- ordered In0.25Ga0.25Al0.5N (#166), P = 5 GPa: DD-RSH-CAM theoretical band gap 4.11 eV
- Te3SeO8 (#2): hybrid DFT (HSE06) theoretical band gap 3.96 eV
- KGaSb (#59): hybrid DFT (HSE06) theoretical band gap 0.00 eV
- ordered Cs2RbSb0.5As0.5 (#187): hybrid DFT (HSE06) theoretical band gap 0.56 eV
- CaW2O6 (#62): hybrid DFT (HSE06) theoretical band gap 0.00 eV
- Cs2LiSb (010) surface (#63), thickness t = 21.8 Å: hybrid DFT (HSE06) theoretical band gap 0.61 eV
- CaCuIn (#189): DFT (PBEsol) theoretical band gap 0.00 eV
- Cs2CdSnCl6 (#225): r2SCAN+rVV10 theoretical band gap 2.08 eV